First-principles data

According to r2SCAN+rVV10, KMgSb (P4/nmm) has a bulk modulus of 27 GPa.

According to DFT-PBEsol, Ba2CaAl (P4/mmm) (on the lattice of Sr2CaAl) has a computed band gap of 0.00 eV.

At the r2SCAN+U level, Rb2NiPu3O12 (P-1) shows a mean Bader charge (Rb) of 0.92 e, a mean Bader charge (Ni) of 1.45 e, a mean Bader charge (Pu) of 2.76 e and a mean Bader charge (O) of -0.97 e.

At the DFT-r2SCAN level, tetragonal yttrium nickel borocarbide (YNi2B2C) (I4/mmm, tetragonal) shows a rms displacement along one axis at 0 K (Y) of 0.036 Å, a rms displacement along one axis at 0 K (Ni) of 0.039 Å, a rms displacement along one axis at 0 K (B) of 0.060 Å and a rms displacement along one axis at 0 K (C) of 0.055 Å.